r2SCAN run on GaIrSc₂ (Fm3̄m) finished: reflection dip wavelength λ_dip = 530 nm, reflectivity at the dip = 29 %
r2SCAN run on Pd₂MgY₂ (P4/mbm) finished: reflection dip wavelength λ_dip = 460 nm, reflectivity at the dip = 46 %
r2SCAN run on GaMg₂BaGe (I4mm) finished: reflection dip wavelength λ_dip = 510 nm, reflectivity at the dip = 43 %
r2SCAN run on ZrHf₃Si₂ (Fmm2) finished: reflection dip wavelength λ_dip = 480 nm, reflectivity at the dip = 45 %
r2SCAN run on InTi₄SbN₂ (P6̄m2) finished: reflection dip wavelength λ_dip = 560 nm, reflectivity at the dip = 51 %
r2SCAN run on In₄Zn₂Mg₅ (Pbam) finished: reflection dip wavelength λ_dip = 540 nm, reflectivity at the dip = 80 %
r2SCAN run on CuYPO (P4/nmm) finished: reflection dip wavelength λ_dip = 710 nm, reflectivity at the dip = 11 %
r2SCAN+rVV10 run on MnRbSe₂ (I4̄m2) finished: reflection dip wavelength λ_dip = 630 nm, reflectivity at the dip = 5 %
r2SCAN run on SnTa₃ (Pm3̄n) finished: reflection dip wavelength λ_dip = 400 nm, reflectivity at the dip = 47 %
r2SCAN run on Rh₄TaHf₅ (P4/mmm) finished: reflection dip wavelength λ_dip = 430 nm, reflectivity at the dip = 37 %
r2SCAN run on Ir₃YGe₂ (P6/mmm) finished: reflection dip wavelength λ_dip = 420 nm, reflectivity at the dip = 35 %
r2SCAN run on Ca3MgIn2 (Cmmm) finished: reflection dip wavelength λ_dip = 700 nm, reflectivity at the dip = 54 %
r2SCAN run on Ni₉Mn₂Cr (P4/mmm) finished: reflection dip wavelength λ_dip = 700 nm, reflectivity at the dip = 51 %
r2SCAN run on Zn₁₀AgZr (Pmmm) finished: reflection dip wavelength λ_dip = 660 nm, reflectivity at the dip = 51 %
r2SCAN+rVV10 run on Bi₄Ti (P4/mcc) finished: reflection dip wavelength λ_dip = 740 nm, reflectivity at the dip = 56 %
r2SCAN run on Zn₆Cu₂Mg (Immm) finished: reflection dip wavelength λ_dip = 660 nm, reflectivity at the dip = 68 %
r2SCAN run on ScZrCu (Fmmm) finished: reflection dip wavelength λ_dip = 420 nm, reflectivity at the dip = 50 %
r2SCAN run on WNb₅Ta₆ (Immm) finished: reflection dip wavelength λ_dip = 560 nm, reflectivity at the dip = 45 %
r2SCAN run on MgY₂La (P4/mmm) finished: reflection dip wavelength λ_dip = 660 nm, reflectivity at the dip = 53 %
r2SCAN run on Cu₂PdLa₂ (C2/m) finished: reflection dip wavelength λ_dip = 480 nm, reflectivity at the dip = 42 %
r2SCAN run on SnAl₃La₂ (Pmm2) finished: reflection dip wavelength λ_dip = 540 nm, reflectivity at the dip = 45 %
r2SCAN run on Sc4CoNi2Rh (R-3m) finished: reflection dip wavelength λ_dip = 510 nm, reflectivity at the dip = 37 %
r2SCAN run on Au₆Ca₂Si (Fm3̄m) finished: reflection dip wavelength λ_dip = 540 nm, reflectivity at the dip = 65 %
r2SCAN run on Pt₃MgBa₂Ge₄ (P4̄m2) finished: reflection dip wavelength λ_dip = 410 nm, reflectivity at the dip = 30 %
r2SCAN run on In₈IrSc₂ (P4/mmm) finished: reflection dip wavelength λ_dip = 390 nm, reflectivity at the dip = 54 %
r2SCAN run on AlZnPdCa (R3m) finished: reflection dip wavelength λ_dip = 480 nm, reflectivity at the dip = 45 %
r2SCAN run on Al₅Rh₂ (P6₃/mmc) finished: reflection dip wavelength λ_dip = 530 nm, reflectivity at the dip = 48 %
r2SCAN+rVV10 run on Bi₃Pd₃Sr₂ (Immm) finished: reflection dip wavelength λ_dip = 560 nm, reflectivity at the dip = 43 %
r2SCAN run on InAgScY (F4̄3m) finished: reflection dip wavelength λ_dip = 440 nm, reflectivity at the dip = 39 %